formula  space group  system  experimental value  theory  remark  result
Rh2HfGa  P4/mmm  -  -  r2SCAN  -  Re εr at 633 nm wavelength 12; ε″(633 nm) 19
interface of Al0.6875Ga0.3125As with In0.5Al0.5P, pseudomorphic on GaAs(001)  -  -  -  HSE06 + SOC  -  conduction band offset Ec(In0.5Al0.5P) − Ec(Al0.6875Ga0.3125As) -0.151 eV; valence band offset Ev(Al0.6875Ga0.3125As) − Ev(In0.5Al0.5P) 0.396 eV; computed band gap Eg of Al0.6875Ga0.3125As 1.954 eV; computed band gap Eg of In0.5Al0.5P 2.199 eV
In2Sb2S3Te3  R-3m, #166  -  -  LDA  doubtful  density of states N(E) averaged over approximately EF ± 0.2 eV 0.266 states/eV per atom
C7H6N4O4  P-1, #2  -  -  r2SCAN+rVV10  -  Bader partial charge averaged over C sites 0.17 e; Bader partial charge averaged over H sites 0.25 e; Bader partial charge averaged over O sites -0.50 e; Bader partial charge averaged over N sites -0.17 e
Zn2SnSiN4  Pmn2_1, #31  evaluated at temperature T = 300 K  -  r2SCAN  -  single-grain lattice thermal conductivity κl (a axis, 100 nm grain) 12 W/(m·K); grain-interior phonon thermal conductivity parallel to b at 100 nm grain size 8.6 W/(m·K); c-axis κph within one 100 nm crystallite 12 W/(m·K)
K2SmPuTe4  P2/m, #10  -  -  r2SCAN+rVV10 shifted to the HSE06 gap  4f levels left out  computed excess of the optical onset over the energy gap 0.11 eV; lowest photon energy with direct absorption coefficient α_dir ≥ 10 μm⁻¹ 2.67 eV; direct absorption coefficient at 589 nm 1.6 per μm; ideal PCE at 0.5 μm absorber thickness (direct transitions only) 20.1 %
Tb3Cu3Sb4  I-43d, #220  v(Sb), defect formation energy minimized over growth conditions  -  r2SCAN with HSE06 band edges  -  formation energy with the Fermi level at midgap 2.58 eV
HfTa2Mo  P4/mmm, #123  -  -  r2SCAN  -  unscreened Drude plasma frequency ħω_p 6.11 eV; smallest principal Drude plasma energy ħω_p 4.97 eV; position of the lowest plasmon resonance 13.81 eV; αs (opaque sample) 39 %; visible light transmittance of a 10 nm film 20 %; hyperbolic bandwidth 0.00 eV
crystalline PtTa/a-Al2O3 interface, with 2 O/nm² at the interface  -  -  -  r2SCAN  a learned potential made the glass; this method failed its lab check  effective work function (EWF) 4.447 eV
ZrCuGa  Imm2, #44  -  -  SOGGA  -  density of states N(E) averaged over approximately EF ± 0.4 eV 0.643 states/eV per atom
AlN  Fm-3m, #225  p-type carriers  -  r2SCAN + SOC  -  S at carrier concentration 1e+18 cm⁻³ and T = 300 K 641 μV K⁻¹; S at carrier concentration 1e+19 cm⁻³ and T = 300 K 443 μV K⁻¹; S at carrier concentration 1e+20 cm⁻³ and T = 300 K 250 μV K⁻¹; S at carrier concentration 1e+21 cm⁻³ and T = 300 K 88 μV K⁻¹
YBS3O12  C2/c  O vacancy, site 8f at 0.15 0.15 0.32  -  HSE06  -  (0/2+) defect level above the top of the valence band 1.74 eV; (0/2+) defect level below the bottom of the conduction band 5.82 eV
Be2SnGeAs4  I-4, #82  -  -  r2SCAN  -  elastic tensor component C11 122 GPa; elastic tensor component C12 48.0 GPa; elastic tensor component C13 45.8 GPa; elastic tensor component C33 123 GPa; elastic tensor component C44 62.3 GPa; elastic tensor component C66 64.3 GPa
LuGaO3  P6_3cm, #185  -  -  r2SCAN  -  volume per atom 11.8 Å³ per atom
KAuCl4  C2/c  -  -  PBEsol  doubtful  average electron effective mass 3.79 m_e
La2PdIrO6  P21/m  -  -  r2SCAN  -  net magnetization 0.00 T; energy of the lowest non-ferromagnetic order relative to the ferromagnetic state -56.8 meV per magnetic atom
MnTiN2  I4_1/amd, #141  -  -  r2SCAN  -  ωp 4.93 eV; Fermi velocity vF (rms) 5.48 ×10⁵ m/s; ρ0 × λ 11.7 ×10⁻¹⁶ Ω m²; ħω_p,min 2.97 eV; largest intraband plasma frequency 5.67 eV; ρ × λ (best axis) 9.02 ×10⁻¹⁶ Ω m²
Ni5Ge3(100) (C2)/KDyS2(0001) (R-3m) interface  -  -  -  r2SCAN+rVV10  -  closest atomic contact across the interface 3.13 angstrom; interface dipole potential step ΔV 2.76 eV
Hf2Zn  I4/mmm, #139  (001)-oriented surface, terminated by Hf over Hf  -  r2SCAN  -  WF 3.84 eV
TlCu2Te2  I4/mmm, #139  -  -  PBEsol  -  density 8.29 g/cm3; N(EF) 0.32 per eV per atom
Sr6TiO8  Fm-3m, #225  v(Sr), defect formation energy minimized over growth conditions  -  r2SCAN with HSE06 band edges  -  formation energy with the Fermi level at midgap 0.34 eV
Sr2CuAsP  Pmmn  -  -  r2SCAN+rVV10  -  shortest Cu–P bond length 2.28 angstrom; shortest Cu–As bond length 2.35 angstrom; shortest Sr–P bond length 3.17 angstrom
Cu3Au-type TiPt3  -  dilute limit of Si doping  -  r2SCAN  it replaces Ti  solution energy at the solubility limit 1.59 eV; volume change ΔV -1.7 Å³ per solute atom; strongest solute–vacancy binding energy among neighboring sites 0.10 eV
CaCuO2  C2/m, #12  -  CaCuO2 (P4/mmm): band gap 1.5 eV  HSE06  -  computed band gap Eg 3.57 eV
Mg11Mn2O13  Immm, #71  -  -  r2SCAN+U  -  effective mass of electrons along the crystallographic b axis 0.37 m_e; me* along a 0.38 m_e; effective electron mass in the c direction 0.41 m_e
Zr6CoAu2  P-62m, #189  -  -  r2SCAN  -  average QTAIM atomic volume of Zr 17.5 Å^3; average QTAIM atomic volume of Co 20.4 Å^3; average QTAIM atomic volume of Au 28.3 Å^3
ZnCrN2  Pna2_1, #33  -  -  r2SCAN  -  ωp 0.75 eV; Fermi velocity vF (rms) 1.74 ×10⁵ m/s; ρ0 × λ 186 ×10⁻¹⁶ Ω m²; ħω_p,min 0.51 eV; largest intraband plasma frequency 0.93 eV; ρ × λ (best axis) 142 ×10⁻¹⁶ Ω m²
wurtzite GaN  P63mc  Ga vacancy  -  HSE06  -  (3-/2-) defect level above the top of the valence band 2.22 eV; (3-/2-) defect level below the bottom of the conduction band 0.98 eV
Fe12GaSi3  R-3m, #166  -  -  r2SCAN  -  volume dependence of the magnetic moment, ∂ln m/∂ln V 1.17; B 163 GPa
YbPdIn2  Cmcm, #63  dilute limit of As doping  -  r2SCAN  it replaces In  solution energy at the solubility limit 1.40 eV; volume change ΔV -6.4 Å³ per solute atom
ordered Cs0.5Li2.5Bi  P3m1, #156  -  -  PBEsol  -  formation energy -0.49 eV per atom
rutile SnO2  P4_2/mnm, #136  migration of the C interstitial, +4 charge state  -  HSE06  -  migration barrier along [0 0 1] 1.01 eV